formula & symmetry & system & method & remark & result \\
\hline
cotunnite hafnium oxide & Pnma & - & r²SCAN & - & Hf 5d orbital occupancy per atom 1.7; occupied Hf 5d band centre relative to the VBM -3.61 eV; O 2p orbital occupancy per atom 4.9; occupied O 2p band centre relative to the VBM -2.62 eV \\
Ti2VHfN4 & Cmmm & - & r²SCAN & - & average DOS within approximately ±0.2 eV of the Fermi level 0.452 states/eV per atom \\
Zn7Pt3 & C2/m & - & r²SCAN & - & R at λ = 450 nm 50 %; R at λ = 550 nm 58 %; R at λ = 633 nm 71 %; R at λ = 650 nm 73 % \\
BaGeSi3O9 & P-6c2 & electrons & HSE06 with spin–orbit coupling & - & S at carrier concentration 1e+18 cm⁻³ and T = 600 K -502 μV K⁻¹; S at carrier concentration 1e+19 cm⁻³ and T = 600 K -306 μV K⁻¹; S at carrier concentration 1e+20 cm⁻³ and T = 600 K -130 μV K⁻¹ \\
IrRh3Y2Si4 & P-4m2 & - & r²SCAN & - & bulk modulus B 170 GPa \\
La2NTe & P4/nmm & - & HSE & - & calculated electronic band gap 0.00 eV \\
trivanadium heptoxide & I4/mmm & - & r2SCAN+U & - & shortest V–O bond length 1.64 Å \\
film of Au(111) on ZnCN2(110) & - & - & r2SCAN+rVV10 with HSE06 band edges & this method failed a lab check: a barrier's change between two metals on one substrate & electron barrier height 3.27 eV; hole barrier height 1.65 eV \\